compound, space group, functional, result
SrAlSn, No. 164, r2SCAN, cell volume (Z = 2) 176.5 Å³
Sn7Si5, Cm, HSE06, cell volume (Z = 2) 735.8 Å³; volume per atom 30.66 Å³